DFT results

formula; symmetry; case; method; remark; result; expt.
AgBeAsO4; I-4; -; HSE06 hybrid DFT; -; "theoretical direct band gap 4.18 eV; theoretical fundamental gap including spin–orbit effects 3.49 eV"; -
Sn2Ge4Te7; R-3m; -; r2SCAN+rVV10; -; "volume-specific absorption cross-section σ_abs/V of a small sphere in H₂O (400–700 nm) 8.2 μm²/μm³; volume-specific absorption cross-section σ_abs/V of a small sphere in H₂O (700–1350 nm) 2.6 μm²/μm³"; -
nickel niobate (NiNb2O6); P-421m; -; r2SCAN meta-GGA; -; theoretical band gap 2.38 eV; NiNb2O6 (columbite-type orthorhombic, Pbcn): band gap 2.2 eV
Mg2TaN3; C2/c; -; DFT (PBEsol); -; "lowest zone-centre optic mode frequency (negative when imaginary) 118.8 cm⁻¹; orientationally averaged electronic relative permittivity ε_r,∞ 6.206; lattice thermal conductivity at room temperature, averaged over x, y and z 20.89 W/m-K; average lattice thermal conductivity of the isotopically pure crystal at room temperature 21.07 W/m-K; static refractive index n(0) averaged over directions 2.491"; -
Tl2SBr6; Fm-3m; -; DFT-LDA; -; m_e* 0.25 mₑ; -
Sc3SbS; C2/c; -; r2SCAN meta-GGA; -; formation energy per atom -1.27 eV atom⁻¹; -
MnSc2ZrS6; R3; -; r2SCAN meta-GGA; -; E(VB) − E(VB−1) in the spin channel of the valence-band maximum 0.02 eV; -
Nb4CoNi; P4/mcc; -; r2SCAN meta-GGA; -; K_0 205 GPa; -
AgInSbSe4; Imma; -; r2SCAN+rVV10; without LO-TO splitting; top zone-centre optical mode 222 cm⁻¹; -
CaMgPt2P2; Pmc21; -; r2SCAN meta-GGA; -; "11 component of the elastic stiffness tensor in Voigt notation 130 GPa; 12 component of the elastic stiffness tensor in Voigt notation 41.1 GPa; 13 component of the elastic stiffness tensor in Voigt notation 45.8 GPa; 22 component of the elastic stiffness tensor in Voigt notation 301 GPa; 23 component of the elastic stiffness tensor in Voigt notation 115 GPa; 33 component of the elastic stiffness tensor in Voigt notation 255 GPa"; -
SrCaPd2Ga2; P-3m1; -; r2SCAN meta-GGA; -; "11 component of the elastic stiffness tensor in Voigt notation 104 GPa; 12 component of the elastic stiffness tensor in Voigt notation 80.9 GPa; 13 component of the elastic stiffness tensor in Voigt notation 47.9 GPa; 33 component of the elastic stiffness tensor in Voigt notation 41.6 GPa; 44 component of the elastic stiffness tensor in Voigt notation 22.7 GPa; 14 component of the elastic stiffness tensor in Voigt notation 0.7 GPa"; -
pentavanadium trisilicide (V5Si3); I4/mcm; temp. 300 K; r2SCAN meta-GGA; -; "median mean free path Λ of thermal energy carriers 43 nm; median group velocity v_g of the heat carriers 4.2 km/s; median relaxation time τ of the heat carriers 9.8 ps"; -
Hf2NbZn; P4/mmm; -; r2SCAN meta-GGA; -; "Hf 5d partial density of states at the Fermi level per eV per Hf atom 0.66; Nb 4d partial density of states at the Fermi level per eV per Nb atom 0.88; Zn 3d partial density of states at the Fermi level per eV per Zn atom 0.016"; -
fluoborite (Mg3(BO3)F3); -; -; HSE06 hybrid DFT; -; theoretical band gap 7.59 eV; -
Cu3RuS4; I-42m; -; r2SCAN meta-GGA; -; "ε″ (interband, 0.5 eV) 42; ε″ (interband, 0.75 eV) 28; ε″ (interband, 1 eV) 26; ε″ (interband, 1.25 eV) 24; ε″ (interband, 1.5 eV) 26; ε″ (interband, 2 eV) 16"; -
laitakarite (Bi4Se3); -; dilute W solute; r2SCAN+rVV10; it replaces Bi; "enthalpy of solution at saturation 2.28 eV; change in volume on solute incorporation -11.4 Å³ per solute atom; solute magnetic moment 1.7 μ_B"; -